Computed values

Hg₆S₅Se in P3m1 was studied in DFT (r2SCAN), where its unit cell volume equals 319.6 Å³ and its number of atoms in the cell equals 12. Ba2Sr2Pd in P4/mmm was studied in AM05, where its cell volume equals 219.9 Å³, its number of atoms in the cell equals 5 and its volume per atom equals 43.98 Å³. Nb4GaGe in P4/mcc was studied in PET-OMAD-S (machine-learned potential), where its cell volume V equals 200.6 Å³ and its number of formula units Z equals 2. Within hybrid DFT (HSE06), alpha-O₃SiSr in C2/c is found to have a unit cell volume (60 atoms) of 898.2 Å³ and a volume per atom of 14.97 Å³.